DFT results

PET-OMAD-S (machine-learned potential) predicts that intermetallic ReGa₂ (P6₃/mmc) has a cell volume of 95.11 Å³, a number of atoms in the cell of 6 and a volume per atom of 15.85 Å³.

r²SCAN+rVV10 predicts that cesium gold hydride (Cs₂AuH₂) (P4/mnc) has a unit cell volume (50 atoms) of 1837 Å³.

DFT (PBEsol) predicts that GaSb-I has a cell volume (Z = 4) of 228.3 Å³ and a volume per atom of 28.54 Å³.

DFT (r2SCAN) predicts that intermetallic MgYPd₄Pb₂ (C2/m) has a volume of the unit cell (16 atoms) of 304.2 Å³.

DFT (PBEsol) gives LiBaB₉O₁₅ (R3̄c) a conventional cell volume (hexagonal axes) of 1799 Å³, a number of atoms in the cell of 156 and a volume per atom of 11.53 Å³.

DFT (r2SCAN) gives gallium bismuth arsenide (Ga₈BiAs₇) (F4̄3m) a unit cell volume of 1524 Å³, a number of atoms in the cell of 64 and a volume per atom of 23.81 Å³.

MACE-MPA-0 (machine-learned potential) predicts that zirconium titanium silicide (ZrTiSi₂) (Pmc2₁) has a unit cell volume of 130.9 Å³ and a number of atoms in the cell of 8.

r²SCAN+rVV10 gives AgPS3 (C2/m) a cell volume V (Z = 4) of 419.8 Å³ and a volume per atom of 20.99 Å³.

DFT (PBEsol) predicts that cubic BAs has a conventional cell volume of 108.4 Å³ and a number of formula units Z of 4.

DFT (r2SCAN) gives intermetallic Ba₃Pt₈Tl (R3m) a unit-cell volume (hexagonal axes, Z = 3) of 743.4 Å³.

r²SCAN+rVV10 gives Ce3IrI3 (I4132) a unit cell volume of 1913 Å³ and a number of formula units Z of 8.

r²SCAN+rVV10 gives BaSrCa₂Sb₂O (I4mm) a cell volume V of 403.3 Å³, a number of formula units Z of 2 and a volume per atom of 28.81 Å³.

DFT (r2SCAN) predicts that AgCu7 (Fm-3m) has a cell volume V (Z = 4) of 392.9 Å³.

DFT (r2SCAN) gives lanthanum rhodium gallium silicide (La₃RhGa₃Si₂) (P6̄2m) a volume of the conventional unit cell (9 atoms) of 197.5 Å³ and a volume per atom of 21.95 Å³.

r²SCAN+SOC predicts that In₂Al₂NSb₃ (Pmm2) has a volume of the conventional unit cell (8 atoms) of 206.5 Å³.

DFT (r2SCAN) gives Rb₂K₂SrCa₃Sb₄ (Fmm2) a volume of the conventional unit cell of 1990 Å³, a number of formula units Z of 4 and a volume per atom of 41.45 Å³.